Rb2FeBr5 (space group I4mm) / r2SCAN (remark: not the ground state) / formation energy: -1.5 eV per atom
AuAlOSe (space group P4/nmm, no. 129) / r2SCAN / density of states within about 0.2 eV of the Fermi level: 0.138 states/eV per atom
lepidocrocite (FeO(OH)) (space group Cmc21, no. 36) / r2SCAN+U+rVV10 / magnetic moment: 0.0 μB per atom
BaAg(SeO3)2 (space group C2/c, no. 15) / r2SCAN / bulk modulus: 38 GPa
MnAl2Po4 (space group I-42m, no. 121) / r2SCAN+rVV10 / electron mass (in the ab plane): 0.11 m_e / electron mass (along c): 0.17 m_e
Si(001) contacted by Nb5Si3, with O segregated at the interface / r2SCAN with HSE06 band edges (remark: this method failed its lab check) / electron barrier: 0.40 eV / hole barrier: 0.72 eV
Au2MnAl (space group P4/mmm, no. 123) / r2SCAN / interband ε2 (3 eV): 12 / interband ε2 (5 eV): 5.2
CdIn2GeN4 (space group Pmn21, no. 31), (230)-oriented surface / r2SCAN / surface energy: 1.5 J/m²
LaAu3F12 (space group R-3c, no. 167) / r2SCAN / electron density of states mass: 16 m_e / effective density of conduction states at 300 K: 1.6e+21 per cm³ / distance to the next conduction band: 0.00 eV / hole mass: 14 m_e / hole density of states mass: 14 m_e / effective density of valence states at 300 K: 1.3e+21 per cm³
ordered Mg0.75Zn0.25O (space group Pmmm, no. 47) / GW (G₀W₀@r2SCAN) / computed least direct gap: 6.46 eV / quasiparticle weight at valence top: 0.80 / quasiparticle weight at conduction bottom: 0.85 / computed band gap with spin-orbit coupling: 5.87 eV / computed least direct gap with spin-orbit coupling: 6.46 eV
K4MnAs2S8 (space group P2/c, no. 13) / r2SCAN+rVV10 / electron effective mass: 13.00 electron masses
Zn2Mn(AsO4)2 (space group P-1, no. 2) / r2SCAN+U / bulk modulus: 83 GPa